Within r²SCAN, epsilon-Tm₂S₃ (temperature: 600 K) is found to have an a-axis phonon thermal conductivity κph of 2.7 W m-1 K-1, a b-axis lattice thermal conductivity of 2.7 W m-1 K-1 and a c-axis phonon thermal conductivity kph of 3.4 W m-1 K-1.
Within r2SCAN+rVV10, AgPuI₄ (P2/m) is found to have a theoretical bandgap of 0.75 eV.
LaPS4 (I41/acd) was studied in r2SCAN+rVV10, where its P–S nearest-neighbor distance equals 2.04 Å and its La–S nearest-neighbor distance equals 2.94 Å.
Within r²SCAN, defect chalcopyrite HgAl₂S₄ is found to have an in-plane electron effective mass m*ab of 0.25 m_e and an electron effective mass along c of 0.43 m_e.
Ni(SCN)2 (C2/m) was studied in r2SCAN+rVV10, where its specific heat capacity at constant volume cV (T = 298 K) equals 0.731 J/g·K.
C₁₀H₈CdN₆S₂ (Cmce) was studied in HSE06, where its theoretical monolayer band gap equals 3.08 eV.
Within r²SCAN, Y₂ScMg₃ (P4/mmm) is found to have an absorption cross section per particle volume (C_abs/V) for a small sphere immersed in water, 400 to 700 nm of 21 μm²/μm³ and an absorption cross section per particle volume (C_abs/V) for a small sphere immersed in water, 700 to 1350 nm of 7.0 μm²/μm³.
Within r2SCAN+rVV10, RhPtAs (Fm-3m) is found to have a magnetic moment per atom of 0.00 μB per atom.
Within r²SCAN, HoPtAs (P6₃/mmc) is found to have an Eliashberg coupling constant λ of 0.34, a relative contribution of the three lowest phonon branches to λ of 34 %, a superconducting transition temperature neglecting 4f magnetic moments of 0.00 K, an anisotropic-gap critical temperature with the 4f electrons treated as non-magnetic of 0.00 K, a phonon-enhanced Sommerfeld coefficient of 2.0 mJ/(K² mol of formula units) and a D(EF) including both spins of 0.21 per eV per atom.
YOF (0001) with a Tl (0001) overlayer was studied in r2SCAN+rVV10, where its vertical distance across the interface equals 2.96 Å.
ZnSnSb2 (I-42d) was studied in r2SCAN+rVV10, where its formation energy per atom equals -0.08 eV per atom.
Within r²SCAN, LaAgInGa₂ (I4̄m2) is found to have an ε1 at 633 nm of 4.5 and an ε2 at 633 nm of 22.
Within r²SCAN, La₈Zn₂In (C2/m) is found to have a Vzz at the Zn nucleus of -2.17 ×10²¹ V/m², a Zn quadrupolar asymmetry parameter ηQ of 0.23, a magnitude of e²qQ/h at the Zn site of 6.41 MHz, a max. NQR freq. (Zn) of 1.90 MHz, a Vzz at the In nucleus of -6.07 ×10²¹ V/m² and an In quadrupolar asymmetry parameter ηQ of 0.14.
Within r²SCAN, Zr2TiPt9 (P4/mmm) is found to have an imaginary part of the interband dielectric function at 3 eV of 32 and an imaginary part of the interband dielectric function at 5 eV of 9.9.
Within r²SCAN, LaCoAs₂ (P4/nmm) is found to have a Co–As nearest-neighbor distance of 2.36 Å, a minimum As–As interatomic distance of 2.81 Å and a La–As nearest-neighbor distance of 3.15 Å.
Within PBEsol, Mg₂Hg₄TeSe₅ (Cm) is found to have a transverse acoustic velocity vT in polycrystalline form of 1.432 km s⁻¹ and a Debye temperature from elastic constants of 156.7 K.